First-principles data

compound	symmetry	functional	result
Sc5PdPt2 intermetallic	Pbam, no. 55	r2SCAN meta-GGA	width of the hyperbolic region 0.00 eV; mean imaginary part of the interband dielectric function from 800 to 2500 nm 36
ZrPdAuZn intermetallic	F-43m, no. 216	r2SCAN meta-GGA	interband imaginary permittivity ε″ at 0.5 eV 101; interband imaginary permittivity ε″ at 0.75 eV 50; interband imaginary permittivity ε″ at 1 eV 23; interband imaginary permittivity ε″ at 1.25 eV 14; interband imaginary permittivity ε″ at 1.5 eV 10; interband imaginary permittivity ε″ at 2 eV 9.1